Simulation summary

We ran r²SCAN+rVV10 on monoclinic RuSbAs (P2_1/c, #14) (temperature: 300) and found that its lattice contribution to the thermal conductivity at room temperature, maximized over direction (Boltzmann equation, r2SCAN functional) is 22.94 W/m·K, its isotopically pure average lattice thermal conductivity at room temperature (r2SCAN, BTE) is 21.19 W/m·K, its four-phonon scattering fraction for heat-carrying modes at room temperature from the Boltzmann transport equation with r2SCAN is 3.0 %, its thermal-conductivity-weighted median phonon mean free path at room temperature from r2SCAN BTE calculations is 93.5 nm, its phononic thermal conductivity κ_ph parallel to the crystallographic a axis at room temperature from the BTE at the r2SCAN level is 20.43 W/m·K and its BTE-calculated b-direction phonon thermal conductivity κ_ph at room temperature in r2SCAN is 22.94 W/m·K.
We ran r2SCAN on orthorhombic Cu2MgSiSe2S2 (Pmn2_1, #31) (temperature: 300) and found that its lattice contribution to the thermal conductivity at room temperature, maximized over direction (Boltzmann equation, r2SCAN functional) is 4.72 W/m·K, its isotopically pure average lattice thermal conductivity at room temperature (r2SCAN, BTE) is 4.04 W/m·K, its four-phonon scattering fraction for heat-carrying modes at room temperature from the Boltzmann transport equation with r2SCAN is 12.6 %, its thermal-conductivity-weighted median phonon mean free path at room temperature from r2SCAN BTE calculations is 123.1 nm, its phononic thermal conductivity κ_ph parallel to the crystallographic a axis at room temperature from the BTE at the r2SCAN level is 4.72 W/m·K and its BTE-calculated b-direction phonon thermal conductivity κ_ph at room temperature in r2SCAN is 3.26 W/m·K.
We ran r2SCAN on Y3SbO7 (Cmcm) and found that its lattice contribution to the thermal conductivity at room temperature, maximized over direction (Boltzmann equation, r2SCAN functional) is 3.10 W/m·K.
When orthorhombic LiAl2PS2 (Pnnm, #58) is calculated with r2SCAN, the lattice contribution to the thermal conductivity at room temperature, maximized over direction (Boltzmann equation, r2SCAN functional) is 31.89 W/m·K.
When orthorhombic CsRb4GeAs3 (Pnma, #62) (temperature: 300) is calculated with r2SCAN, the lattice contribution to the thermal conductivity at room temperature, maximized over direction (Boltzmann equation, r2SCAN functional) is 0.48 W/m·K, the isotopically pure average lattice thermal conductivity at room temperature (r2SCAN, BTE) is 0.38 W/m·K, the four-phonon scattering fraction for heat-carrying modes at room temperature from the Boltzmann transport equation with r2SCAN is 13.1 %, the thermal-conductivity-weighted median phonon mean free path at room temperature from r2SCAN BTE calculations is 10.6 nm, the phononic thermal conductivity κ_ph parallel to the crystallographic a axis at room temperature from the BTE at the r2SCAN level is 0.28 W/m·K and the BTE-calculated b-direction phonon thermal conductivity κ_ph at room temperature in r2SCAN is 0.48 W/m·K.
When Mg2GeSiN4 (Pmn21) is calculated with r2SCAN, the lattice contribution to the thermal conductivity at room temperature, maximized over direction (Boltzmann equation, r2SCAN functional) is 74.98 W/m·K.
We ran r²SCAN+rVV10 on rhombohedral GaAlSb2 (R3m, #160) (temperature: 300) and found that its lattice contribution to the thermal conductivity at room temperature, maximized over direction (Boltzmann equation, r2SCAN functional) is 41.19 W/m·K, its isotopically pure average lattice thermal conductivity at room temperature (r2SCAN, BTE) is 41.02 W/m·K, its four-phonon scattering fraction for heat-carrying modes at room temperature from the Boltzmann transport equation with r2SCAN is 19.0 %, its thermal-conductivity-weighted median phonon mean free path at room temperature from r2SCAN BTE calculations is 830.2 nm, its phononic thermal conductivity κ_ph parallel to the crystallographic a axis at room temperature from the BTE at the r2SCAN level is 41.19 W/m·K and its BTE-calculated b-direction phonon thermal conductivity κ_ph at room temperature in r2SCAN is 41.19 W/m·K.
We ran r2SCAN on trigonal CaMg2Sb2 (P-3m1, #164) and found that its lattice contribution to the thermal conductivity at room temperature, maximized over direction (Boltzmann equation, r2SCAN functional) is 5.54 W/m·K.
We ran r²SCAN+rVV10 on monoclinic Cu2Al2Te3Se (C2, #5) and found that its lattice contribution to the thermal conductivity at room temperature, maximized over direction (Boltzmann equation, r2SCAN functional) is 8.72 W/m·K.
When tetragonal ZnIn2SnSb4 (I-42m, #121) is calculated with r²SCAN+rVV10, the lattice contribution to the thermal conductivity at room temperature, maximized over direction (Boltzmann equation, r2SCAN functional) is 11.19 W/m·K.
We ran r2SCAN on tetragonal ScSbO4 (I-4m2, #119) (temperature: 300) and found that its lattice contribution to the thermal conductivity at room temperature, maximized over direction (Boltzmann equation, r2SCAN functional) is 27.00 W/m·K, its isotopically pure average lattice thermal conductivity at room temperature (r2SCAN, BTE) is 23.09 W/m·K, its four-phonon scattering fraction for heat-carrying modes at room temperature from the Boltzmann transport equation with r2SCAN is 4.3 %, its thermal-conductivity-weighted median phonon mean free path at room temperature from r2SCAN BTE calculations is 57.0 nm, its phononic thermal conductivity κ_ph parallel to the crystallographic a axis at room temperature from the BTE at the r2SCAN level is 27.00 W/m·K and its BTE-calculated b-direction phonon thermal conductivity κ_ph at room temperature in r2SCAN is 27.00 W/m·K.
When monoclinic Cd3Te2S (Cc, #9) (temperature: 300) is calculated with r2SCAN, the lattice contribution to the thermal conductivity at room temperature, maximized over direction (Boltzmann equation, r2SCAN functional) is 3.80 W/m·K, the isotopically pure average lattice thermal conductivity at room temperature (r2SCAN, BTE) is 3.61 W/m·K, the four-phonon scattering fraction for heat-carrying modes at room temperature from the Boltzmann transport equation with r2SCAN is 21.1 %, the thermal-conductivity-weighted median phonon mean free path at room temperature from r2SCAN BTE calculations is 173.4 nm, the phononic thermal conductivity κ_ph parallel to the crystallographic a axis at room temperature from the BTE at the r2SCAN level is 3.64 W/m·K and the BTE-calculated b-direction phonon thermal conductivity κ_ph at room temperature in r2SCAN is 3.42 W/m·K.